## cubic Cs2PCl7 in No. 225
r2SCAN+rVV10 results
distance to the next valence band: 0.00 eV

## monoclinic CuPSe4 in No. 15
r2SCAN+rVV10 results
distance to the next valence band: 0.00 eV

## Ba4As2Te in I41/amd
r2SCAN+rVV10 results
distance to the next valence band: 0.31 eV

## trigonal TlAlW2O8 in No. 164
DFT (r2SCAN) results
distance to the next valence band: 0.03 eV